DFT results

compound, symmetry, system, functional, remark, result
Ni7GeO12, C2, -, r2SCAN+U, -, maximum on-site magnetic moment 1.68 Bohr magnetons; μ_0M_s 0.00 T; energy of the lowest non-ferromagnetic order relative to the ferromagnetic state -20 meV per magnetic atom
monoclinic BaGa2La2O8Pb, "P2_1, #4", temperature: 300, HSE06, -, "component of the lattice thermal conductivity tensor along c at 300 K (DFT-HSE06, BTE) 1.28 W m-1 K-1"
FeNbSb half-Heusler, -, -, vdW-DF3-opt2, -, G (polycrystalline average) 82.3 GPa; aggregate Young's modulus 213 GPa; Poisson's ratio (polycrystalline average) 0.296; elastic constant C11 324 GPa; elastic constant C12 99.1 GPa; elastic constant C13 99.1 GPa
monoclinic S2Se3Sn6, "C2/m, #12", -, PET-OMAD-S (machine-learned potential), -, atomic volume 25.1 Å3/atom
SnGeSe3, P21/c, -, r2SCAN+rVV10, -, 4p orbital population per Se atom (occupied states) 4.4; Se 4p-band center vs. VBM (occupied states) -2.66 eV
monoclinic ordered BaSe2.5S0.5, "C2, #5", -, r2SCAN+D3(BJ), -, effective mass of electrons 0.69 m_e
trigonal Bi2PtSc6, "P31m, #157", -, HISS, -, D(E) averaged from about 0.4 eV below to about 0.4 eV above E_F 0.783 states/eV per atom
tetragonal B2Co5Sc2W, "P4/mbm, #127", -, r²SCAN, -, ΔH_f -0.35 eV atom⁻¹
alpha-O3SiSr (11-1) surface, "C2/c, #15", -, r²SCAN, -, surface energy 0.84 J m⁻²
hexagonal GeRu3Sc3Si2, "P-62m, #189", -, r²SCAN, -, Si-site V_zz 2.05 ×10²¹ V/m²; EFG asymmetry (Si) 0.00
Zr3Co, Cmcm, -, LDA, -, D(E) averaged from about 0.2 eV below to about 0.2 eV above E_F 1.228 states/eV per atom
rhombohedral CaSb2Te4, "R-3m, #166", electrons in the conduction band, r2SCAN+SOC, "The undoped crystal's own electrons and holes change the coefficient by 10 μV/K or more up to 10¹⁸ per cm³ at 600 K and up to 10¹⁹ at 900 K, and the second set's often at heavier doping and lower temperature too. Those values hang on the gap, and on giving electrons and holes the same relaxation time. r2SCAN usually makes a gap too narrow. HSE06 gives these bands a gap of 0.53 eV", thermopower at 600 K for a doping level of 1e+18 cm⁻³ -318 uV/K; thermopower at 600 K for a doping level of 1e+19 cm⁻³ -235 uV/K; thermopower at 600 K for a doping level of 1e+20 cm⁻³ -111 uV/K; thermopower at 600 K for a doping level of 1e+21 cm⁻³ -51 uV/K
hexagonal AuC2V4Zn, "P-6m2, #187", -, r²SCAN, -, Zn-site V_zz -7.43 ×10²¹ V/m²; EFG asymmetry (Zn) 0.00; magnitude of e²qQ/h at the Zn site 21.9 MHz; frequency of the uppermost Zn NQR line 6.58 MHz; EFG asymmetry (C) 0.00
trigonal CrIrO6Y, "P-31c, #163", -, r2SCAN+U, -, formation energy relative to the convex hull 46 meV/atom; volumetric mass density 6.57 g/cm3; spin-orbit-corrected formation energy per atom -2.178 eV atom⁻¹
orthorhombic NaO4V2, "Pmc2_1, #26", -, r2SCAN+U, -, fully spin-polarised energy range at the top of the valence band 2.02 eV; CBM offset between the two spin channels 1.07 eV
sillimanite (Al2SiO5), Pnma, interstitial Al, r2SCAN with HSE06 band edges, further charges may be stable, number of unpaired electrons in the +3 charge state 0.00; number of unpaired electrons in the +2 charge state 1; number of unpaired electrons in the +1 charge state 0.00; number of unpaired electrons in the 0 charge state 1; number of unpaired electrons in the -2 charge state 1
trigonal As2Cs3F9, "P-3m1, #164", -, r2SCAN+SOC, -, magnitude of the valence-band spin splitting 0.00 meV; spin-splitting parameter α of the valence band 0.00 eV Å; conduction-band spin splitting 0.00 meV; spin-splitting coefficient α for conduction electrons 0.00 eV Å
BaSiP2, I-42d, -, r2SCAN+rVV10 shifted to the HSE06 gap, -, refractive index for 589 nm light polarised normal to the c axis 3.53; c-axis refractive index at 589 nm 3.11
BaFe2S3, Pm, -, r2SCAN and PBEsol+U, -, highest figure of merit for piezoelectric energy harvesting 0 GPa
YInO3, P63cm, "Y vacancy, site 4b at 1/3 2/3 0.04", r2SCAN with HSE06 band edges, -, number of unpaired electrons in the -2 charge state 1; number of unpaired electrons in the -3 charge state 0.00
monoclinic PtSe6SnZr, "Cm, #8", -, rVV10, without LO-TO splitting, top zone-centre optical mode 251 cm-1
orthorhombic Bi3Sr2, "Immm, #71", on the lattice of Ba2Bi3, PET-OMat-S (machine-learned potential), -, wavenumber of the lowest-lying optical phonon at the Brillouin zone centre (negative if imaginary) 41.93 cm-1
tetragonal Hf2NbPt, "P4/mmm, #123", -, r²SCAN, -, perceptual lightness L* 81; CIELAB a* -1; CIELAB b* 4; C*_ab 4
Sc2ZrB6, P6/mmm, -, r²SCAN, "metallic, and in good metals electrons carry most of the heat", bulk/shear modulus ratio 0.98; longitudinal sound velocity v_L 10.6 km/s; S-wave velocity V_S 6.96 km/s; Debye-averaged speed of sound 7.62 km/s; Debye temperature 1049 K; theoretical minimum κ_L 2.9 W m-1 K-1
orthorhombic Au2LaSc3, "Pmc2_1, #26", -, r²SCAN, -, average Bader volume of La 24.4 Å3; average Bader volume of Sc 13.3 Å3; average Bader volume of Au 38.6 Å3
monoclinic MnNb2Ti3, "P2_1/m, #11", -, r²SCAN, -, ΔH_f -0.01 eV atom⁻¹
orthorhombic AgGa2La, "Pnma, #62", -, r²SCAN, -, ρλ along the worst axis 185 ×10⁻¹⁶ Ω m²
ZnSnP2, P-4m2, holes, HSE06+SOC, -, maximum PF/τ at 300 K with a Seebeck coefficient of at least 100 μV/K in magnitude 13 ×10¹⁰ W/(m K² s)
orthorhombic AgAu3Bi2In2, "Pmm2, #25", -, PBEsol, -, volumetric mass density 12.74 g/cm3; average nearest-neighbor distance ⟨d_NN⟩ 2.949 Å
cubic BaGe2, "P4_332, #212", -, r²SCAN, -, effective mass of electrons 0.58 m_e
tetragonal Ag2Na2S4Ti, "I-42m, #121", -, r2SCAN+rVV10, -, atomic volume 24.2 Å3/atom
cubic EuF6Ti, "Fm-3m, #225", Eu-151 Mossbauer data, r²SCAN, -, Eu isomer shift relative to EuF3 -10.9 mm/s; Eu Mössbauer quadrupole coupling constant e²qQ 0.00 mm/s